Calculated properties

crystal; space group; system; method; remark; result; experiment
TiInCoSe₃; P2₁/m, monoclinic; -; r2SCAN meta-GGA; -; average spin moment per Co atom including induced moments 1.78 μB; -
CaMg9Au2; I41/amd; -; r2SCAN meta-GGA; -; electronic density of states N(EF) with SO coupling 0.44 per eV per atom; -
AmNp₂O₆; P3̄m1, trigonal; -; HSE06 hybrid DFT; -; calculated spin-resolved band gap (one channel) 5.34 eV; -
GdCdSn2; P4/mmm; -; r2SCAN meta-GGA; -; "average Bader volume of Gd 19.1 Å³; average Bader volume of Cd 23.2 Å³; average Bader volume of Sn 28.9 Å³"; -
Cs3NaIrO6; R-3c; -; r2SCAN meta-GGA; -; "n-type DOS effective mass 9.2 m0; effective DOS Nc (T = 300 K) 7e+20 cm^-3; energy distance to the next-lowest conduction band with the same spin orientation 0.00 eV; hole effective mass mp* 12 m0; m*_DOS,h 10 m0; 300 K effective density of valence-band states NV 8.1e+20 cm^-3"; -
CaMgRhIn3; Pmma; -; r2SCAN meta-GGA; -; "optical absorption per unit volume of a small spherical particle in water between 400 and 700 nm 13 μm²/μm³; optical absorption per unit volume of a small spherical particle in water between 700 and 1350 nm 4.6 μm²/μm³"; -
Ga₂Sc₁₃; P1̄, triclinic; -; r2SCAN meta-GGA; -; "Sc 3d partial density of states at the Fermi level per eV per Sc atom 0.96; Ga 4s partial density of states at the Fermi level per eV per Ga atom 0.021; Ga 4p partial density of states at the Fermi level per eV per Ga atom 0.27"; -
InCmSe₂; R3̄m, rhombohedral; -; r2SCAN+rVV10; -; ΔE to next VB (same spin) 1.29 eV; -
Sc8CS4; R-3m; -; r2SCAN meta-GGA; -; "mean Bader effective charge QB of Sc 1.16 e; mean Bader effective charge QB of C -2.48 e; mean Bader effective charge QB of S -1.70 e"; -
Rb₃GePSe₇; P1̄, triclinic; Sb_Se center, 2i position, fractional coordinates 0.04, 0.93, 0.69; r2SCAN+rVV10 with HSE06 band edges; -; "(+1/0) thermodynamic transition level above the valence band edge 0.77 eV; (+1/0) thermodynamic transition level below the conduction band edge 1.73 eV; (0/-1) thermodynamic transition level above the valence band edge 1.45 eV; (0/-1) thermodynamic transition level below the conduction band edge 1.05 eV"; -
GeS; P63mc; -; r2SCAN+rVV10; -; bulk modulus B0 26 GPa; GeS (alpha-SnS type, Pnma): bulk modulus 40.7 GPa
Al2S3; I41/amd; S vacancy, site 16h at 0 0.01 0.75, in the growth that favours it most; r2SCAN with HSE06 band edges; -; formation energy (charge +2, Fermi level at VBM) -1.98 eV; -
InRbAs; C2/m, monoclinic; -; DFT (PBEsol); -; volume 32.5 Å3/atom; -
IrVTi₂; P4₂/mmc, tetragonal; -; r2SCAN meta-GGA; -; "mean Bader effective charge QB of Ti 1.06 e; mean Bader effective charge QB of V 0.63 e; mean Bader effective charge QB of Ir -2.74 e"; -
OsRu₂Ba₃O₉; R3̄m, rhombohedral; 99Ru Mössbauer spectrum; r2SCAN meta-GGA; -; "isomeric shift of ruthenium referred to Ru metal -0.43 mm/s; Ru quadrupole coupling constant 0.15 mm/s; Vzz(Ru) 1.90 ×10²¹ V/m²; EFG asymmetry parameter η at the Ru site 0.00"; -
L12 Rh₃Sc; -; -; r2SCAN meta-GGA; -; "SC gap 0.098 meV; London penetration depth λL 40 nm; coherence length in the superconducting state 690 nm; electronic heat capacity coefficient renormalised by electron-phonon coupling 13 mJ/(K² mol of formula units); DOS at EF summed over both spin channels 0.94 per eV per atom; ωp 6.0 eV"; -
LaPdGa3; I4mm; -; r2SCAN meta-GGA; -; "plasma frequency 4.79 eV; root-mean-square Fermi velocity 6.59 ×10⁵ m/s; resistivity–mean free path product (ρλ) 14.6 ×10⁻¹⁶ Ω m²; smallest principal plasma frequency 4.22 eV; max. plasma freq. 5.05 eV; best-axis ρλ 13.3 ×10⁻¹⁶ Ω m²"; -
AgBa₂SbO₆; I4/m, tetragonal; negative charge carriers (e⁻); r2SCAN+SOC; The undoped crystal's own electrons and holes change the coefficient by 10 μV/K or more up to 10¹⁸ per cm³ at 600 K and up to 10¹⁹ at 900 K, and the second set's often at heavier doping and lower temperature too. Those values hang on the gap, and on giving electrons and holes the same relaxation time. r2SCAN usually makes a gap too narrow. HSE06 gives these bands a gap of 1.86 eV; "Seebeck coefficient at 300 K and a carrier concentration of 1e+18 cm⁻³ -778 μV/K; Seebeck coefficient at 300 K and a carrier concentration of 1e+19 cm⁻³ -580 μV/K; Seebeck coefficient at 300 K and a carrier concentration of 1e+20 cm⁻³ -382 μV/K; Seebeck coefficient at 300 K and a carrier concentration of 1e+21 cm⁻³ -186 μV/K"; -
ZrWGe2Si2; C2/m; at 2.5 GPa; r2SCAN meta-GGA; -; "cell length a 8.853 Å; unit-cell parameter b 3.301 Å; c 6.847 Å; ρ_calc 8.484 g/cm^3; ⟨dNN⟩ 2.672 Å; average of the 10 shortest interatomic distances from the Zr site 2.819 Å"; -
Ir₃Rh₅; Pmm2, orthorhombic; -; r2SCAN meta-GGA; -; volume 13.9 Å3/atom; -
Os contact to AlGaAs₂(001); -; -; r2SCAN with HSE06 band edges; "this method failed a lab check: a barrier's change between two contacts on one III–V crystal; this method failed a lab check: a barrier's change between two nitrides or other such compounds on Si or Ge"; "barrier height ΦBn 0.91 eV; barrier height ΦBp 0.83 eV"; -
Bi₃AsSe₃; P2₁/m, monoclinic; -; r2SCAN with independent particles and HSE06's gap, where absorption reaches 1 per μm; -; E(α = 1 μm⁻¹) 0.92 eV; -
Al₇Ag; Fmmm, orthorhombic; -; r2SCAN meta-GGA; -; "reflectance dip wavelength 670 nm; reflectance at the dip minimum 81 %"; -
non-crystalline SiNO (atomic ratio Si:N:O = 40:40:20); -; H_O center; HSE06 hybrid DFT; "this method missed its lab check in oxides; a learned potential made the glass; only 2 of 6 sites gave a value"; σ[ε_vert(+1→0) − E_VBM] over sites 0.30 eV; -
Bi6MoO12; R-3; -; r2SCANh; -; ΔHf -1.43 eV/atom; -
ordered Cd₀.₅Zn₀.₅S; Cm, monoclinic; at T = 300 K; r2SCAN meta-GGA; -; "force from third-order IFCs as % of that from second-order IFCs at classical thermal displacements 22; percentage of the inverse lifetime of heat-carrying phonons due to four-phonon collisions 21; wave-like tunneling share of κL in percent 1"; -
CrFeCuO₄; P4₁22, tetragonal; -; r2SCAN+U; -; "Vzz(Cr) 3.52 ×10²¹ V/m²; EFG asymmetry parameter η at the Cr site 0.33; unsigned quadrupole coupling constant (QCC) of Cr 12.8 MHz; Cr NQR frequency ν_NQR (highest line) 6.51 MHz"; -
BaDy2O4; Pnma; at 300 K; r2SCAN meta-GGA; -; "phonon frequency below which 50% of the heat is carried 56 cm^-1; phonon frequency below which 90% of the heat is carried 132 cm^-1"; -
Al₂Mg₂Ba; I4/mmm, tetragonal; -; r2SCAN meta-GGA; -; "reflectance dip wavelength 480 nm; reflectance at the dip minimum 48 %"; -
Al₅GaZn; P4/mmm, tetragonal; -; r2SCAN meta-GGA; -; "interband contribution to ε2 at 3 eV 10; interband contribution to ε2 at 5 eV 1.8"; -
ZnNi₂Si; Fm3̄m, cubic; -; derived from r2SCAN, and from the RPA on the lowest face (on RPBE's orbitals, with r2SCAN's relaxation); -; Gb/γs with b the interatomic spacing and γs from the RPA 8.1; -
GaZn₂Pt; P4/mmm, tetragonal; -; vdW-DF3-opt1; doubtful; average Fermi velocity 9.769 10⁵ m/s; -